Computed values

Compound & Symmetry & Method & Total magnetic moment per atom [Bohr magnetons per atom] \\
\hline
CO2 & Pa-3 & r2SCAN+rVV10 & 0.0 \\
Ca$_2$YMg$_3$ & P4/mmm & r²SCAN & 0.1 \\